First-principles data

According to r²SCAN, KNdPdO3 (C2/m) has a hole Fröhlich mass of 5.8 m₀ and an electron Fröhlich mass of 1.1 m₀.

According to r²SCAN, SnGe3O8 (Immm) has a hole Fröhlich mass of 1.4 m₀ and an electron Fröhlich mass of 0.25 m₀.

At the r²SCAN level, BaGa2Se4 (Cccm) shows a hole Fröhlich mass of 1.1 m₀ and an electron Fröhlich mass of 0.37 m₀.

According to r²SCAN, HfZr3O8 (P1) has a hole Fröhlich mass of 2.3 m₀ and an electron Fröhlich mass of 2.6 m₀.

At the r²SCAN level, Cu2HgSiS4 (Pmn21) shows a hole Fröhlich mass of 0.95 m₀ and an electron Fröhlich mass of 0.21 m₀.